Computed values

Q: What does r2SCAN+rVV10 give for RbCmS4 (P4/nbm)?
A: The total magnetic moment is 0.00 μB per formula unit.

Task: estimate the DFT (r2SCAN) result for Mg₃MnScN₄ (P2/m, No. 10).
Answer: total magnetic moment per atom 0.00 μB/atom

Task: estimate the DFT (r2SCAN) result for Zn₅Ga (P4/mmm, No. 123).
Answer: principal component of the electric field gradient at the gallium site 1.68 ×10²¹ V/m², EFG asymmetry (Ga) 0.00, size of the Ga NMR quadrupolar coupling CQ 6.93 MHz and highest Ga NQR frequency 3.47 MHz

Task: estimate the r2SCAN+U result for Cs2TlFeF6 (Fm-3m).
Answer: total magnetic moment per atom 0.00 μB/atom

Task: estimate the r2SCAN+rVV10 result for an Al(110)/LiAlSi(110) junction.
Answer: shortest film–substrate distance 2.45 angstrom and interface dipole potential 0.371 eV

Q: What does r2SCAN shifted to the HSE06 gap give for Na₂RuOsO₆ (P2₁/c, No. 14)?
A: The refractive index in the long-wavelength limit is 4.30, the high-frequency dielectric constant is 18.5, the optical constant n at 589 nm is 1.64, the zero-frequency electronic birefringence Δn(0) is 0.064, the optical anisotropy Δn (589 nm) is 0.107 and the photon energy at which the direct absorption coefficient reaches 1 μm⁻¹ is 0.94 eV.

Task: estimate the DFT (r2SCAN) result for Tb2Cu(SO4)2(TeO3)2 (P-1).
Answer: Tb-projected ⟨ωph⟩ 132 1/cm, Cu-projected ⟨ωph⟩ 206 1/cm, Te-projected ⟨ωph⟩ 186 1/cm, S-projected ⟨ωph⟩ 685 1/cm and O-projected ⟨ωph⟩ 478 1/cm

Task: estimate the r2SCAN+rVV10 result for K2BaNpTe4 (P2/m).
Answer: calculated E_gap 0.45 eV

Task: estimate the r2SCAN+rVV10 result for Rb₄Hg₃Cl₁₀ (I4/mmm, No. 139).
Answer: energy offset between the first and second valence bands 0.05 eV

Q: What does HISS give for Sc₂CoIn (P4/mmm, No. 123) (-1.5% biaxial strain in the (100) plane)?
A: The wavenumber of the lowest-lying optical phonon at the Brillouin zone centre (negative if imaginary) is 128.0 1/cm.

Task: estimate the r2SCAN+rVV10 result for Ru₂Te₃Se (Pm, No. 6).
Answer: Se 4p orbital occupancy per atom 4.2 and occupied Se 4p band center relative to the Fermi level -4.47 eV

Task: estimate the DFT (r2SCAN) result for Ni₄Ga₄SiGe (C2/m, No. 12).
Answer: crystallographic density Dx 7.648 g/cm³, avg. NN distance rNN 2.390 angstrom, unit-cell parameter a 11.97 angstrom, length of lattice vector b 3.959 angstrom, c 6.880 angstrom and conventional unit cell angle β 125.1 °

Q: What does r2SCAN with spin–orbit coupling give for Fe2Ni (Immm)?
A: The spin magnetization is 2.18 T.

Q: What does hybrid DFT (HSE06) give for Ca₂Mg₂NiAs₃ (P6₃/mmc, No. 194)?
A: The calculated E_gap is 0.00 eV.

Q: What does r2SCAN with spin–orbit coupling give for holes in AgGaSeS (Cc)?
A: The max. power factor/τ (T = 300 K) is 13 ×10¹⁰ W/(m K² s), the max. power factor/τ (T = 600 K) is 31 ×10¹⁰ W/(m K² s) and the max. power factor/τ (T = 900 K) is 44 ×10¹⁰ W/(m K² s).

Q: What does r2SCAN with HSE06 band edges give for Cu on N-terminated diamond(111) (remark: this method failed its lab check)?
A: The Schottky barrier height for electrons is 0.87 eV and the Schottky barrier height for holes is 4.43 eV.

Task: estimate the hybrid DFT (HSE06) result for H in an interstitial position (Hᵢ) in MgZn₂Te₃ (Cc, No. 9).
Answer: (+1/−1) charge transition level above the VBM 1.15 eV and (+1/−1) charge transition level below the CBM 1.44 eV

Task: estimate the DFT (r2SCAN) result for In₂Al₃As₅ (I4̄m2, No. 119).
Answer: wavenumber of the lowest-lying optical phonon at the Brillouin zone centre (negative if imaginary) 50.68 1/cm, average κL at room temperature 21.21 W/(m·K), 300 K lattice thermal conductivity (LTC) transverse to the c axis 25.21 W/(m·K) and Tr(κL)/3 at room temperature with zero isotopic mass variance 21.24 W/(m·K)

Q: What does MACE-MPA-0 (machine-learned potential) give for Ca₂HfSe₄ (I4/mmm, No. 139)?
A: The mean atomic volume is 28.1 Å3/atom.

Task: estimate the DFT (r2SCAN) result for Y₄Mg₃Ni₂ (P2/m, No. 10).
Answer: real part of the dielectric constant at a wavelength of 633 nm -4.9 and absorptive part ε2 of the complex permittivity for 633 nm light 16

Q: What does DFT (r2SCAN) give for Cs₂TaClF₆ (C2/m, No. 12)?
A: The electron DOS mass mde is 24 mₑ, the electron effective density of states (Nc) at room temperature is 2.9e+21 cm⁻³, the gap to the next-higher conduction band is 0.00 eV, the effective mass of holes is 40 mₑ, the valence-band density-of-states effective mass is 27 mₑ and the NV (300 K) is 3.5e+21 cm⁻³.

Q: What does HISS+SOC give for BeAuVO₄ (I4̄, No. 82)?
A: The calculated E_gap is 2.65 eV.

Q: What does DFT (r2SCAN) give for Ti₃PdO (I4/mcm, No. 140)?
A: The plasma frequency is 2.87 eV, the vF,rms is 2.52 ×10⁵ m/s, the interconnect figure of merit ρλ is 16.3 ×10⁻¹⁶ Ω m², the minimum unscreened plasma frequency is 2.53 eV, the highest plasma frequency ωp in any direction is 3.44 eV and the ρ × λ (best axis) is 12.4 ×10⁻¹⁶ Ω m².

Q: What does DFT (r2SCAN) give for YCu₂Sn (P6₃/mmc, No. 194)?
A: The plasma frequency is 4.17 eV, the vF,rms is 5.06 ×10⁵ m/s, the interconnect figure of merit ρλ is 15.9 ×10⁻¹⁶ Ω m², the minimum unscreened plasma frequency is 2.82 eV, the highest plasma frequency ωp in any direction is 4.70 eV and the ρ × λ (best axis) is 12.8 ×10⁻¹⁶ Ω m².